DFT results

compound & symmetry & method & E_rel (reference: C222 ordering, 100% unlike pairs) [meV atom⁻¹] \\
\hline
ZrLi₂Rb₂S₄ & P1, triclinic & PBEsol & 107.3 \\